Simulation summary

formula	symmetry	method	result
CaLa8Ir4	C2/m	r2SCAN	shear modulus 13.6 GPa; Young's modulus 36.0 GPa; Poisson ratio 0.33; density 6.97 g/cm³; hydrostatic bulk modulus 33.0 GPa; universal anisotropy index 0.69
Y6TcBi2	P-62m	r2SCAN	shear modulus 37 GPa; Young's modulus 93 GPa
NaNbO2	P6_3/mmc	r2SCAN	shear modulus 112 GPa; Young's modulus 273 GPa
Ag2PdPt3S8	P2/m	r2SCAN	shear modulus 28.8 GPa; Young's modulus 78.0 GPa; Poisson ratio 0.35; density 7.11 g/cm³; hydrostatic bulk modulus 88.0 GPa; universal anisotropy index 0.60
FeCo5Al4	R-3m	r2SCAN	shear modulus 94 GPa; Young's modulus 241 GPa
Ti2MnGa5	P4/mmm	PBEsol	shear modulus 80 GPa; Young's modulus 197 GPa
La3PtIn3Ge2	P-62m	r2SCAN	shear modulus 36.7 GPa; Young's modulus 94.5 GPa; Poisson ratio 0.29; density 8.15 g/cm³; hydrostatic bulk modulus 73.0 GPa; universal anisotropy index 0.90
Sr8Fe3N8	C2/m	r2SCAN	shear modulus 36.4 GPa; Young's modulus 92.4 GPa; Poisson ratio 0.27; density 4.56 g/cm³; hydrostatic bulk modulus 65.0 GPa; universal anisotropy index 0.18